At the r²SCAN level, GeS (space group R3m) shows a total magnetic moment per formula unit of 0.00 μ_B.
At the r²SCAN level, SbAsO3 (space group P2_1/c) shows a total magnetic moment per formula unit of 0.00 μ_B.
According to r²SCAN, Y4CoN5 (space group Immm) has a total spin moment of 0.00 μB/formula unit.
At the PBEsol level, Ni7Nb (space group Fm-3m) (remark: doubtful) shows a magnetic moment per formula unit of 0.45 μB.
According to r²SCAN, Al12Mg16Sr (space group I-43m) has a total magnetic moment per formula unit of 0.00 μ_B.
At the r2SCAN+U level, ilmenite-type MnGeO3 shows a magnetic moment per formula unit of 0.00 μB.
At the r2SCAN+U level, Zr2NiNaF11 (space group C2/m) shows a net magnetic moment of 0.00 μB/formula unit.
According to r2SCAN+rVV10, Rb2NaCuCl6 (space group P-3m1) has a total magnetic moment of 0.00 μB per formula unit.